- In2Te [P-3m1, #164], (0001) facet, 22.1 Å thick film: PBEsol surface energy per unit area 0.39 J/m^2
- triboron silicide (SiB3) [Imma, #74], temp. 600 K: r2SCAN third-order anharmonic force in classically sampled thermal configurations as a percent of the harmonic force 18, percentage contribution of four-phonon processes to the scattering of heat-carrying phonons 8, coherences' conductivity κC as a percentage of total lattice thermal conductivity 4
- Bi2GaZrVO9 [P1]: r2SCAN+rVV10 mass density 7.14 g/cm3, energy of cohesion 5.48 eV atom⁻¹
- cadmium metaarsenate (CdAs2O6) [P-31m, #162]: r2SCAN formation energy -1.41 eV atom⁻¹
- Sr2PbO4-type manganese(II) orthogermanate, temp. 300 K: r2SCAN+U lattice thermal conductivity 8.7 W/mK, lattice thermal conductivity without isotope scattering 8.7 W/mK, κph with boundary scattering for 100 nm grains 6.4 W/mK, lattice thermal diffusivity 2.8 mm²/s, constant-volume heat capacity 3.12 MJ/(m³ K), specific-heat-weighted anharmonic phonon linewidth in percent of frequency 2.3
- AlHSiSr [P3m1, #156]: r2SCAN total (electronic + ionic) dielectric constant 17.4
- LaO2TeY [I4mm, #107]: SCAN+rVV10 calculated energy band gap 1.95 eV
- Cu2Rh7Y3 [R-3m, #166]: r2SCAN real part ε1 of the complex permittivity for 633 nm light -10, ε″(633 nm) 26